crystal	space group	system	functional	remark	result
BaPbCdO2Br2	Cm	-	PBEsol	-	min. optical phonon freq. at Γ (imag. as negative) 55.08 cm⁻¹; average electronic part of the relative permittivity 4.751; zero-frequency electronic refractive index (directional average) 2.180
L21 ScAu2In	-	-	r²SCAN	-	modulus of rigidity (G) 25.3 GPa; Young's modulus of elasticity 71 GPa
Ni3TeO6 (trinickel tellurate)	R3	calculated at 600 K	r²SCAN+U	-	100 × F_cubic/F_harmonic at classical thermal displacements 20; percent of heat-carrying phonon scattering due to four-phonon processes 7; percentage contribution of tunneling to thermal conductivity 6
GeBi4Te7	P-3m1	Au atom occupying a Bi lattice site (site 2 of 2), 1 out of 12	r²SCAN+rVV10	doubtful: the cells may differ in a second way, such as a distortion that only some of them made, so their differences needn't come from the stated change	average distance from the dopant site to its 6 nearest neighbors 2.947 Å